Calculated properties

- NiGaBO4 (Cmcm): r2SCAN+U occupation n_3d per Ni atom 8.2, normalized first moment of the occupied Ni 3d projected density of states about the VBM -2.68 eV, occupation n_4s per Ga atom 0.5, normalized first moment of the occupied Ga 4s projected density of states about the VBM -6.47 eV, occupation n_4p per Ga atom 0.7, normalized first moment of the occupied Ga 4p projected density of states about the VBM -4.59 eV